DFT results

Mn8CoNiPt6 [Ama2] was studied in a learned potential, harmonic, at constant volume, on a structure that the potential relaxed and DFT didn't, where its harmonic phonon heat capacity at 298 K calculated with a machine-learned potential equals 376 J/(mol K).

Within DFT-r2SCAN, Ti5TaC3 [C2/m] is found to have a distance to the convex hull of 28 meV per atom, a cohesion energy of 6.75 eV/atom, a density of states at the Fermi level of 0.53 per eV per atom, a band value of the electronic specific heat coefficient of 11.25 mJ/(mol K²), a ρ of 6.34 g cm⁻³ and a formation energy E_f calculated with spin–orbit coupling (SOC) of -0.725 eV/atom.

Within DFT-r2SCAN, ScCu2Ge2 [I4/mmm, no. 139] is found to have a distance to the convex hull of 43 meV per atom, a cohesion energy of 4.32 eV/atom, a density of states at the Fermi level of 0.21 per eV per atom, a band value of the electronic specific heat coefficient of 2.45 mJ/(mol K²) and a ρ of 6.74 g cm⁻³.

AgNi2VS4 [P-42m, no. 111] was studied in DFT-r2SCAN, where its heat capacity Cv at 50 K equals 51.2 J/(mol K), its heat capacity Cv at 100 K equals 100.0 J/(mol K), its heat capacity Cv at 200 K equals 156.8 J/(mol K), its heat capacity Cv at 298 K equals 177.6 J/(mol K), its heat capacity Cv at 600 K equals 193.6 J/(mol K) and its heat capacity Cv at 1000 K equals 197.6 J/(mol K).

Within DFT-r2SCAN, MnRh5In4 [P4/mmm, no. 123] is found to have a distance to the convex hull of 17 meV per atom, a cohesion energy of 4.52 eV/atom, a density of states at the Fermi level of 0.25 per eV per atom, a band value of the electronic specific heat coefficient of 5.8 mJ/(mol K²) and a ρ of 10.69 g cm⁻³.

an amorphous solid of 12.2% Sc2O3, 22.0% Al2O3, 65.8% SiO2 by moles was studied in r2SCAN+rVV10 (remark: a learned potential made the glass), where its vibrational entropy (300 K) equals 1.74 k_B per atom and its zero point energy EZP equals 94.7 meV per atom.

Within DFT-r2SCAN, Ba2MgAg3Sn4 [P-4m2] is found to have a distance to the convex hull of 21 meV per atom, a cohesion energy of 3.20 eV/atom, a density of states at the Fermi level of 0.41 per eV per atom, a band value of the electronic specific heat coefficient of 9.6 mJ/(mol K²), a ρ of 6.67 g cm⁻³ and a formation energy E_f calculated with spin–orbit coupling (SOC) of -0.454 eV/atom.

Within DFT-r2SCAN, Sc4Rh2PdGa [R-3m] is found to have a distance to the convex hull of 41 meV per atom, a cohesion energy of 5.14 eV/atom, a density of states at the Fermi level of 0.48 per eV per atom, a band value of the electronic specific heat coefficient of 8.96 mJ/(mol K²) and a ρ of 6.68 g cm⁻³.

Experiment gives AgGaS2 (I-42d) a linear thermal expansion coefficient of 3.33 10⁻⁶/K (chalcopyrite, 301 K, average over axes, X-ray powder diffraction), a heat capacity of 97.6 J/(mol K) (292 K) and a standard entropy of 145.1 J/(mol K) (298 K, EMF). chalcopyrite AgGaS2 was studied in DFT-PBEsol, where its mean linear expansion coefficient α at room temperature equals 5.479 ppm/°C, its Grüneisen γ(300 K) equals 0.660, its constant-pressure heat capacity at room temperature equals 91.20 J/(mol K) and its entropy at 298.15 K equals 136.12 J/(mol K).

The (110) surface plane of CoAgAl2 [Fm-3m, no. 225] (4.2 Å thin film) was studied in PBEsol+DMFT, where its Sommerfeld coefficient γ equals 10.892 mJ/(mol K²).

Cr3Ni5 [Cmmm] was studied in DFT-r2SCAN, where its distance to the convex hull equals 34 meV per atom, its cohesion energy equals 4.18 eV/atom, its density of states at the Fermi level equals 0.95 per eV per atom, its band value of the electronic specific heat coefficient equals 17.92 mJ/(mol K²) and its ρ equals 8.21 g cm⁻³.

a-Sb36Se64 was studied in r2SCAN+rVV10 (remark: a learned potential made the glass), where its vibrational entropy (300 K) equals 5.42 k_B per atom and its zero point energy EZP equals 21.8 meV per atom.